{"formula": "orthorhombic Y4Rh3Zn", "sg": "Pmmm", "xc": "r2SCAN", "real dielectric function ε_1(633 nm)": -6.5, "imaginary permittivity ε″ at 633 nm": 11}
{"formula": "3C-carborundum", "xc": "r2SCAN", "mass per unit volume [g/cm3]": 3.22, "decomposition energy ΔE_d (compound minus competing phases) [meV per atom]": -299, "cohesive energy per atom [eV atom⁻¹]": 6.44, "expt.": "density = 3.17 g/cm³ (zincblende, 300 K), cohesive energy = 6.34 eV per atom (β (cubic))"}
{"formula": "monoclinic Hf2S3Se", "sg": "Pm", "case": "(100) in-plane biaxial strain of -0.75%", "xc": "LDA", "volume per atom [A^3/atom]": 21.1}
{"formula": "triclinic CuS3I", "sg": "P1", "xc": "r2SCAN+rVV10", "m_h* (18° from a*) [m_0]": 0.63, "hole mass 15° off [1−11] [m_0]": 2.6, "hole mass 11° off [011] [m_0]": 3.4}
{"formula": "PbHfO3/Ba0.5Sr0.5HfO3 on PbHfO3(001)", "xc": "a dielectric-dependent hybrid + SOC", "valence-band offset (PbHfO3 minus Ba0.5Sr0.5HfO3) [eV]": 1.127, "calculated bandgap of PbHfO3 [eV]": 3.484, "calculated bandgap of Ba0.5Sr0.5HfO3 [eV]": 5.985}
{"formula": "monoclinic C12H11ClFeO", "sg": "P21", "xc": "r2SCAN+rVV10", "volume per atom [A^3/atom]": 9.8}
{"formula": "Ti3Ru4Sn", "sg": "Pmmm", "xc": "r2SCAN", "perceptual lightness L*": 81, "CIELAB a*": -1, "b* value": 0.00, "CIE 1976 a,b chroma": 1}
{"formula": "filled skutterudite UFe4P12", "case": "XPS U 4f signal, reference: uranium, in space group 63", "xc": "r2SCAN", "initial-state core-level shift [eV]": -0.88}